Calculated properties

CoNi7 (space group Fm-3m) / HSE12 / total magnetic moment per formula unit 8.32 μB
Tl₄HgBr₆ (space group #128) / r²SCAN+rVV10 / total magnetic moment per formula unit 0.00 μB
La₂Y₃In₄ (space group #14) / r²SCAN / total magnetic moment per formula unit 0.00 μB
CuMg₂GaTe₄ (space group #121) / r²SCAN+rVV10 / total magnetic moment per formula unit 0.00 μB